Simulation summary

crystal & symmetry & case & method & calculated band gap [eV] & expt. \\
\hline
Al2NP & P3m1 & +0.5% biaxial strain in the (0001) plane & HSE & 0.71 & - \\
1T-PtSe2 & #164 & +3.6% shear, axes [1-100] and [11-20] & HSE06+D3(BJ) & 0.00 & PtSe2 (1T, P-3m1): band gap 0.62 eV (film, bilayer, scanning tunneling spectroscopy) \\